We ran r2SCAN+rVV10 on the trigonal Ta2C(10-10)/monoclinic B4C(010) interface and found that its smallest cross-interface atomic separation is 2.15 Å and its interface dipole barrier is -0.47 eV.

When the fcc Pt(110)/CsCl-type TlCl(110) interface, fit 2 is calculated with r2SCAN+rVV10, the smallest cross-interface atomic separation is 2.37 Å and the interface dipole barrier is 1.02 eV.